When n-type carriers in PdK<sub>4</sub>P<sub>2</sub>S<sub>8</sub> in P-1 is calculated with r²SCAN+SOC, the thermoelectric power at 300 K and a carrier density of 1e+18 cm⁻³ is -647 μV K⁻¹, the thermoelectric power at 300 K and a carrier density of 1e+19 cm⁻³ is -449 μV K⁻¹, the thermoelectric power at 300 K and a carrier density of 1e+20 cm⁻³ is -252 μV K⁻¹ and the thermoelectric power at 300 K and a carrier density of 1e+21 cm⁻³ is -63 μV K⁻¹.
When electrons in Be2GeSiP4 in I-4 is calculated with HSE06+SOC, the thermoelectric power at 300 K and a carrier density of 1e+18 cm⁻³ is -361 μV K⁻¹, the thermoelectric power at 300 K and a carrier density of 1e+19 cm⁻³ is -177 μV K⁻¹, the thermoelectric power at 300 K and a carrier density of 1e+20 cm⁻³ is -61 μV K⁻¹ and the thermoelectric power at 300 K and a carrier density of 1e+21 cm⁻³ is -39 μV K⁻¹.
We ran HSE06+SOC on n-type carriers in SnKSb in P6<sub>3</sub>mc and found that its thermoelectric power at 300 K and a carrier density of 1e+18 cm⁻³ is -488 μV K⁻¹, its thermoelectric power at 300 K and a carrier density of 1e+19 cm⁻³ is -293 μV K⁻¹, its thermoelectric power at 300 K and a carrier density of 1e+20 cm⁻³ is -122 μV K⁻¹ and its thermoelectric power at 300 K and a carrier density of 1e+21 cm⁻³ is -33 μV K⁻¹.
When free holes in pharmacolite (CaHAsO<sub>4</sub>·2H<sub>2</sub>O) is calculated with HSE06+SOC (remark: The holes are so heavy that they may hop rather than move in bands, which the calculation assumes), the thermoelectric power at 300 K and a carrier density of 1e+18 cm⁻³ is 764 μV K⁻¹, the thermoelectric power at 300 K and a carrier density of 1e+19 cm⁻³ is 565 μV K⁻¹, the thermoelectric power at 300 K and a carrier density of 1e+20 cm⁻³ is 367 μV K⁻¹ and the thermoelectric power at 300 K and a carrier density of 1e+21 cm⁻³ is 167 μV K⁻¹.
We ran r²SCAN+SOC on n-type carriers in LiSiBO<sub>4</sub> in I-4 and found that its thermoelectric power at 300 K and a carrier density of 1e+18 cm⁻³ is -421 μV K⁻¹, its thermoelectric power at 300 K and a carrier density of 1e+19 cm⁻³ is -229 μV K⁻¹ and its thermoelectric power at 300 K and a carrier density of 1e+20 cm⁻³ is -77 μV K⁻¹.
When electrons in MgHgTe2 in P-4m2 is calculated with r²SCAN+SOC, the thermoelectric power at 300 K and a carrier density of 1e+18 cm⁻³ is -209 μV K⁻¹, the thermoelectric power at 300 K and a carrier density of 1e+19 cm⁻³ is -71 μV K⁻¹ and the thermoelectric power at 300 K and a carrier density of 1e+20 cm⁻³ is -46 μV K⁻¹.
When electrons in W3MoTe6Se2 in P3m1 is calculated with r²SCAN+SOC (remark: The undoped crystal's own electrons and holes change the coefficient by 10 μV/K or more up to 10¹⁸ per cm³ at 300 K, up to 10¹⁹ at 600 K and up to 10²⁰ at 900 K, and the second set's often at heavier doping and lower temperature too. Those values hang on the gap, and on giving electrons and holes the same relaxation time. r2SCAN usually makes a gap too narrow. HSE06 gives these bands a gap of 0.30 eV), the thermoelectric power at 300 K and a carrier density of 1e+18 cm⁻³ is -169 μV K⁻¹, the thermoelectric power at 300 K and a carrier density of 1e+19 cm⁻³ is -235 μV K⁻¹ and the thermoelectric power at 300 K and a carrier density of 1e+20 cm⁻³ is -64 μV K⁻¹.
When free holes in Ca<sub>3</sub>SrBa<sub>2</sub>Te<sub>6</sub> in C2/m is calculated with r²SCAN+SOC, the thermoelectric power at 300 K and a carrier density of 1e+18 cm⁻³ is 443 μV K⁻¹, the thermoelectric power at 300 K and a carrier density of 1e+19 cm⁻³ is 256 μV K⁻¹, the thermoelectric power at 300 K and a carrier density of 1e+20 cm⁻³ is 104 μV K⁻¹ and the thermoelectric power at 300 K and a carrier density of 1e+21 cm⁻³ is 27 μV K⁻¹.
When n-type carriers in CuMgAs in P4/nmm is calculated with r²SCAN+SOC (remark: The undoped crystal's own electrons and holes change the coefficient by 10 μV/K or more up to 10¹⁹ per cm³ at 300 K, up to 10²⁰ at 600 K and up to 10²⁰ at 900 K, and the second set's often at heavier doping and lower temperature too. Those values, of which some even have their sign reversed, hang on the gap, and on giving electrons and holes the same relaxation time. r2SCAN usually makes a gap too narrow. HSE06 gives these bands a gap of 0.16 eV), the thermoelectric power at 300 K and a carrier density of 1e+18 cm⁻³ is 40 μV K⁻¹, the thermoelectric power at 300 K and a carrier density of 1e+20 cm⁻³ is -110 μV K⁻¹ and the thermoelectric power at 300 K and a carrier density of 1e+21 cm⁻³ is -36 μV K⁻¹.
We ran HSE06+SOC on free holes in Sr<sub>3</sub>Ge<sub>2</sub>B<sub>6</sub>O<sub>16</sub> in P-1 (remark: The holes are so heavy that they may hop rather than move in bands, which the calculation assumes) and found that its thermoelectric power at 300 K and a carrier density of 1e+18 cm⁻³ is 740 μV K⁻¹, its thermoelectric power at 300 K and a carrier density of 1e+19 cm⁻³ is 542 μV K⁻¹, its thermoelectric power at 300 K and a carrier density of 1e+20 cm⁻³ is 344 μV K⁻¹ and its thermoelectric power at 300 K and a carrier density of 1e+21 cm⁻³ is 150 μV K⁻¹.
When electrons in SrCa3Sn2 in Pmc21 is calculated with r²SCAN+SOC (remark: The undoped crystal's own electrons and holes change the coefficient by 10 μV/K or more up to 10¹⁸ per cm³ at 600 K and up to 10¹⁹ at 900 K, and the second set's often at heavier doping and lower temperature too. Those values hang on the gap, and on giving electrons and holes the same relaxation time. r2SCAN usually makes a gap too narrow. HSE06 gives these bands a gap of 0.57 eV), the thermoelectric power at 300 K and a carrier density of 1e+18 cm⁻³ is -373 μV K⁻¹, the thermoelectric power at 300 K and a carrier density of 1e+19 cm⁻³ is -192 μV K⁻¹, the thermoelectric power at 300 K and a carrier density of 1e+20 cm⁻³ is -99 μV K⁻¹ and the thermoelectric power at 300 K and a carrier density of 1e+21 cm⁻³ is -44 μV K⁻¹.
We ran r²SCAN+SOC on n-type carriers in GaLaCaO<sub>4</sub> in Pnma and found that its thermoelectric power at 300 K and a carrier density of 1e+18 cm⁻³ is -401 μV K⁻¹, its thermoelectric power at 300 K and a carrier density of 1e+19 cm⁻³ is -210 μV K⁻¹ and its thermoelectric power at 300 K and a carrier density of 1e+20 cm⁻³ is -66 μV K⁻¹.